DFT results

NbCrPt2 (P4/mmm, #123)
functional: r²SCAN
unscreened Drude ħω_p: 5.07 eV
lowest principal unscreened plasma frequency: 4.57 eV
lowest plasmon energy ħω_pl: 13.29 eV
total solar absorptance of an opaque surface: 40 %
visible transmittance T_vis at a film thickness of 10 nm: 13 %
hyperbolic spectral bandwidth Δ(ħω): 0.00 eV

(20-1)-oriented Fe2CoNi3Pt3 surface (C2, #5)
functional: r²SCAN
vacuum work function: 5.00 eV

BaAgZnIn2 (Imm2)
functional: r²SCAN
computed band gap E_g: 0.00 eV

Mo31SiO47N (P1, #1)
functional: r2SCAN+U
heat of formation: -1.90 eV per atom

MnCr(PO4)2 (P2_1/m, #11), temp. 600 K
functional: r2SCAN+U
median mean free path of heat-carrying phonons: 25 nm
median group velocity of heat-carrying phonons: 3.8 km s⁻¹
median phonon scattering time for heat-carrying modes: 6.2 ps

(10-11)-oriented BaIr2Cu surface (R3m, #160), Cu termination above Ba
functional: r²SCAN
vacuum work function: 3.13 eV

Cu2MnGa (Fm-3m, #225)
functional: r²SCAN
magnetic moment: 0.97 Bohr magnetons per atom

Ag2Hg7P8Br6 (C2/m, #12)
functional: r2SCAN + SOC
VB spin splitting: 0.00 meV
coefficient α of the SOC-induced valence-band spin splitting: 0.00 eV Å
energy separation of the spin-split conduction bands: 0.00 meV
conduction band spin splitting parameter α_c: 0.00 eV Å